FeCo$_3$Ni$_2$ (P$\bar{6}$2m, No. 189) | r2SCAN meta-GGA | enthalpy of formation -0.01 eV atom⁻¹
CsAlSe$_3$ (Cc, No. 9) | PET-OMAD-S (machine-learned potential) | enthalpy of formation -0.90 eV atom⁻¹
CaIrO$_3$ (Cmcm, No. 63) | r²SCANh | enthalpy of formation -1.90 eV atom⁻¹
orthorhombic AgInS$_2$ | r2SCAN meta-GGA | enthalpy of formation -0.58 eV atom⁻¹
Ba2SrIn2AsP3 (Cm) | SOGGA | enthalpy of formation -0.79 eV atom⁻¹
LaCoIrGe2 (I-4m2) | HSE06 hybrid DFT | enthalpy of formation -0.70 eV atom⁻¹
Ta$_4$MoTe$_{10}$ (R3m, No. 160) | rVV10 | enthalpy of formation -0.22 eV atom⁻¹
TiPtCo$_2$ (P2$_1$/m, No. 11) | PET-OMat-S (machine-learned potential) | enthalpy of formation -0.46 eV atom⁻¹
Hf$_2$WNi (P4/mmm, No. 123) | MS0 | enthalpy of formation -0.17 eV atom⁻¹
In$_6$AsO$_{12}$ (R$\bar{3}$, No. 148) | r2SCAN meta-GGA | enthalpy of formation -1.64 eV atom⁻¹
WFe$_2$Ni (I$\bar{4}$m2, No. 119) | r²SCAN+rVV10 (remark: doubtful: it includes the strain energy of another functional's geometry) | enthalpy of formation 0.14 eV atom⁻¹
Ni2CuGa2 (P4/mbm) | r2SCAN meta-GGA | enthalpy of formation -0.23 eV atom⁻¹
K2AgAuS2 (C2/m) | r²SCAN+D3(BJ) | enthalpy of formation -0.87 eV atom⁻¹
K3SmAs2S8 (C2/c) | B3LYP | enthalpy of formation -1.06 eV atom⁻¹
CuS2BrO8 (C2/m) | r²SCAN+rVV10 | enthalpy of formation -0.96 eV atom⁻¹
Ca$_2$Zn$_2$Al (C2/m, No. 12) | r2SCAN meta-GGA | enthalpy of formation -0.30 eV atom⁻¹